Simulation summary

Within r²SCAN + spin-orbit coupling, Ba3CaRu2O9 in P63/mmc is found to have a magnetic anisotropy energy (MAE) of 0.14 meV per magnetic atom.
TaVS4 in P2/m was studied in r²SCAN + spin-orbit coupling, where its magnetic anisotropy energy (MAE) equals 0.050 meV per magnetic atom.
Ag2AlFeO4 in P-3m1 was studied in r²SCAN + spin-orbit coupling, where its magnetic anisotropy energy (MAE) equals 0.15 meV per magnetic atom.
Co2InY2 in Immm was studied in r²SCAN + spin-orbit coupling, where its magnetic anisotropy energy (MAE) equals 0.10 meV per magnetic atom, its κ (magnetic hardness) equals 2.80, its upper limit of the energy product equals 10 kJ/m³ and its μ₀M_spin equals 0.22 T.
Within r²SCAN + spin-orbit coupling, manganese(II) borohydride in P-4n2 is found to have a magnetic anisotropy energy (MAE) of -0.016 meV per magnetic atom.